DFT results

At the r²SCAN shifted to the HSE06 gap level, CsSO<sub>3</sub>Cl (P2<sub>1</sub>/c) shows a long-wavelength refractive index of 1.62, a high-frequency dielectric constant ε<sub>∞</sub> of 2.63, a refractive index at 589 nm of 1.64, an optical birefringence (λ → ∞) of 0.071, a Δn at 589 nm of 0.079 and an Abbe number of 55.
According to r²SCAN+U+rVV10 shifted to the HSE06 gap, Hg3MnS2F6 (P-3m1) has a long-wavelength refractive index of 2.03, a high-frequency dielectric constant ε<sub>∞</sub> of 4.11, a refractive index at 589 nm of 2.09, an optical birefringence (λ → ∞) of 0.207, a Δn at 589 nm of 0.232 and an Abbe number of 23.
According to r²SCAN shifted to the HSE06 gap, K<sub>2</sub>Zn<sub>2</sub>Si<sub>8</sub>O<sub>19</sub> (C2) has a long-wavelength refractive index of 1.55, a high-frequency dielectric constant ε<sub>∞</sub> of 2.40, a refractive index at 589 nm of 1.56, an optical birefringence (λ → ∞) of 0.008, a Δn at 589 nm of 0.008 and an Abbe number of 77.
According to r²SCAN+rVV10 shifted to the HSE06 gap, MgZnSe2 (Pmc21) has a long-wavelength refractive index of 2.26, a high-frequency dielectric constant ε<sub>∞</sub> of 5.12, a refractive index at 589 nm of 2.38, an optical birefringence (λ → ∞) of 0.017, a Δn at 589 nm of 0.019 and an Abbe number of 14.
According to r²SCAN+U+rVV10 shifted to the HSE06 gap, CaMnInCl5 (C2/c) has a long-wavelength refractive index of 1.80, a high-frequency dielectric constant ε<sub>∞</sub> of 3.23, a refractive index at 589 nm of 1.84, an optical birefringence (λ → ∞) of 0.035, a Δn at 589 nm of 0.037 and an Abbe number of 25.
At the r²SCAN+rVV10 shifted to the HSE06 gap level, K<sub>4</sub>CeY<sub>3</sub>S<sub>8</sub> (R-3m) shows a long-wavelength refractive index of 2.00, a high-frequency dielectric constant ε<sub>∞</sub> of 3.99, a refractive index at 589 nm of 2.05, an optical birefringence (λ → ∞) of 0.083, a Δn at 589 nm of 0.095 and an Abbe number of 26.
According to r²SCAN+rVV10 shifted to the HSE06 gap, Ba4AsPCl2 (P2/m) has a long-wavelength refractive index of 2.35, a high-frequency dielectric constant ε<sub>∞</sub> of 5.52, a refractive index at 589 nm of 2.69, an optical birefringence (λ → ∞) of 0.015, a Δn at 589 nm of 0.017 and a threshold energy for direct absorption of 1 per micrometer of 1.76 eV.
At the r²SCAN shifted to the HSE06 gap level, Sr2CuFeO3S (P4/nmm) shows a long-wavelength refractive index of 2.23, a high-frequency dielectric constant ε<sub>∞</sub> of 4.98, a refractive index at 589 nm of 2.34, an optical birefringence (λ → ∞) of 0.088, a Δn at 589 nm of 0.119 and a threshold energy for direct absorption of 1 per micrometer of 3.09 eV.